DFT results

BeTe [F-43m]
functional: r²SCAN
band gap at 300 K in r2SCAN: 2.25 eV
lab value: band gap 2.8 eV (zinc blende, 300 K, indirect, optical reflection)